Simulation summary

[optB88-vdW] rhombohedral Bi2MnTe4 in R-3m: unit cell volume (hexagonal axes, 21 atoms) = 678.9 Å³, volume per atom = 32.33 Å³
[MACE-MPA-0 (machine-learned potential)] hexagonal Zr2Au2GaAl in P-6m2: conventional cell volume = 110.8 Å³, number of formula units Z = 1
[PET-OMat-S (machine-learned potential)] cubic CsBa in Pm-3m: cell volume (Z = 1) = 168.1 Å³
[rVV10] monoclinic Bi2OS2 in C2/m: volume of the unit cell = 480.6 Å³, number of formula units Z = 4, volume per atom = 24.03 Å³
[r2SCAN] KC2As in Cmcm: volume of the unit cell (32 atoms) = 651.5 Å³, volume per atom = 20.36 Å³
[LDA] delafossite GaAgO2 in R-3m: cell volume (hexagonal axes) = 139.9 Å³, number of formula units Z = 3
[PET-OMat-S (machine-learned potential)] trigonal Pb2Zn4SSe5 in P3m1: cell volume V = 327.8 Å³, number of formula units Z = 1
[rev-vdW-DF2] rhombohedral Cs2Ta3I6Cl3 in R-3: unit-cell volume (hexagonal axes, Z = 6) = 3294 Å³